compound; space group; case; theory; remark; result
Yb2Cu2O5; Pna2_1; -; DFT-r2SCAN; -; "m_e*[010] 11 m_e; effective mass of electrons along the crystallographic c axis 40 m_e"
NaBa3RuIrO9; P6_3mc; -; DFT-r2SCAN; -; "energy above the convex hull 0.0 meV per atom; cohesive energy per atom 5.14 eV/atom; theoretical density 6.67 g cm⁻³; spin-orbit-corrected formation energy per atom -2.068 eV/atom"
Sb2TeSe2; Pnma; -; r2SCAN+rVV10; -; "energy above the convex hull 92 meV per atom; cohesive energy per atom 2.85 eV/atom; theoretical density 5.58 g cm⁻³; spin-orbit-corrected formation energy per atom -0.144 eV/atom"
Hf2Pd9Ga; P4/mmm; -; DFT-r2SCAN; -; "C11 268 GPa; C12 146 GPa; C13 147 GPa; C33 259 GPa; C44 100 GPa; C66 101 GPa"
K(NH3)2NH2; C2221; -; r2SCAN+rVV10 and r2SCAN; -; "electron–LO-phonon coupling constant α_e 2.98; electron polaron binding energy 125 meV; conduction-band polaron mass 0.88 m_e; Fröhlich polaron coupling constant for holes 9.13; average LO phonon energy 40 meV"
ScAl3N4; Cm; Zr on Sc's site; DFT-HSE06; further charges may be stable; "E(+/0) - E_VBM 4.35 eV; E_CBM - E(+/0) 0.68 eV"
CaYTeSe; R3m; -; r2SCAN+rVV10; -; bulk modulus K 60 GPa
LiPr2(CN2)2F3; C2/c; -; DFT-HSE06; 4f levels left out; calculated E_g (direct) 5.09 eV
Ba2MgC6O6N6; R-3; -; DFT-r2SCAN; -; "single-axis rms displacement u_rms (Ba, 298 K) 0.093 angstrom; single-axis rms displacement u_rms (Mg, 298 K) 0.088 angstrom; single-axis rms displacement u_rms (C, 298 K) 0.084 angstrom; single-axis rms displacement u_rms (O, 298 K) 0.097 angstrom; single-axis rms displacement u_rms (N, 298 K) 0.096 angstrom"
LaFe2Al; Pmma; -; DFT-r2SCAN; -; "largest sphere-integrated spin magnetic moment 2.59 Bohr magnetons; ΔE (lowest non-altermagnetic order minus lowest altermagnetic order) -247 meV per magnetic atom"
Cd(HF2)2; Fddd; -; DFT-r2SCAN; -; "energy above the convex hull 0.0 meV per atom; cohesive energy per atom 3.35 eV/atom; theoretical density 4.42 g cm⁻³"
BaAg2Sn; R-3m; -; DFT-r2SCAN; -; "electron occupation of the 5p subshell per barium atom 6.0; mean energy of the filled barium 5p states measured from the Fermi level -14.35 eV; electron occupation of the 4d subshell per silver atom 9.9; mean energy of the filled silver 4d states measured from the Fermi level -5.22 eV; electron occupation of the 5s subshell per tin atom 1.6; mean energy of the filled tin 5s states measured from the Fermi level -7.59 eV"
glassy Sn19.6In7Si5.3Ga3.2O65; -; -; r2SCAN+rVV10; a learned potential made the glass; "specific heat capacity in the harmonic approximation at 500 K 0.481 J g⁻¹ K⁻¹; specific heat capacity in the harmonic approximation at 600 K 0.499 J g⁻¹ K⁻¹"
Al6NP5; P3m1; -; PET-MAD-S 1.6 (machine-learned potential); -; formation enthalpy -0.7 eV/atom
BiInS3; Ama2; -; r2SCAN+rVV10; -; "principal EFG component V_zz at the Bi site 4.22 ×10²¹ V/m²; Bi-site field-gradient asymmetry parameter 0.61; abs(C_Q) for Bi 43.0 MHz; highest NQR transition frequency for Bi 6.95 MHz; principal EFG component V_zz at the In site 9.58 ×10²¹ V/m²; In-site field-gradient asymmetry parameter 0.27"
In3Ga2As2Sb3; C2; lattice fixed to that of In3Ga2P2Sb3; DFT-HSE06; -; calculated minimum direct energy gap 0.747 eV
BaZrO3; I4/mcm; point defect Pd(Zr), 1/6 substitution; DFT-PBEsol; -; "a-axis lattice constant 5.847 angstrom; lattice parameter c 8.308 angstrom; average of the 6 shortest interatomic distances from the doping site 2.025 angstrom; ΔV/V (per-atom volumes) -2.553 %"
Sc5SbSe4; Immm; -; DFT-r2SCAN; -; "principal EFG component V_zz at the Sb site -3.90 ×10²¹ V/m²; Sb-site field-gradient asymmetry parameter 0.27; abs(C_Q) for Sb 51.2 MHz; highest NQR transition frequency for Sb 15.2 MHz"
Zr0.733Y0.267Si; Cmcm; random alloy; DFT-r2SCAN; -; "mixing energy per atom (ΔE_mix) 41.3 meV per atom; mixing enthalpy interaction parameter 0.423 eV per shared site; theoretical density 5.30 g cm⁻³; (V − V_Vegard)/V_Vegard -0.4 %"
Ti2MnNiPt2Ga2; P-4m2; -; DFT-r2SCAN; -; Ni local moment 0.43 Bohr magnetons
CaO2; C2/c; point defect N(O); r2SCAN with HSE06 band edges; -; "0–0 transition energy for hole capture starting from charge state -1 2.85 eV; Franck–Condon shift for hole capture at charge -1 1.17 eV; average phonon energy for hole capture in charge state -1 74 meV; Huang–Rhys factor S (lower bound, hole capture, q = -1) 15.7; crossing-point barrier for nonradiative multiphonon hole capture by the center in charge state -1 0.61 eV; emission peak energy for radiative hole capture in charge state -1 1.69 eV"
Lu3Al5O12; Ia-3d; Si on Al's site, site 24d at 0.38 0 0.25, in the growth that favours it most; r2SCAN with HSE06 band edges; further charges may be stable; "formation energy E_f of the defect with charge +1 for a Fermi level at the top of the valence band -4.41 eV; formation energy E_f of the defect with charge -1 for a Fermi level at the top of the valence band 8.57 eV"
RbLiB2Br8; R-3; -; r2SCAN+rVV10; -; formation enthalpy -1.0 eV/atom
cubic C(100) on Ba4As2O(001); -; -; r2SCAN+rVV10; -; "work per unit area to separate the interface into two free surfaces 0.668 J/m2; shortest distance across the interface 2.83 angstrom; interfacial dipole energy 1.81 eV"